CaRuRhB2 [I-4m2] | r2SCAN meta-GGA | modulus of the ruthenium nuclear quadrupole coupling e²Qq/h 142 MHz | highest Ru NQR frequency 42.5 MHz | electric field gradient (EFG) Vzz at rhodium nuclei 11.8 ×10²¹ V/m² | electric field gradient asymmetry η at the rhodium nucleus 0.00 | electric field gradient (EFG) Vzz at boron nuclei 1.68 ×10²¹ V/m² | electric field gradient asymmetry η at the boron nucleus 0.23
Tl2InCrCl6 [R-3] | r2SCAN+U+rVV10 | modulus of the chlorine nuclear quadrupole coupling e²Qq/h 21.7 MHz | highest Cl NQR frequency 10.9 MHz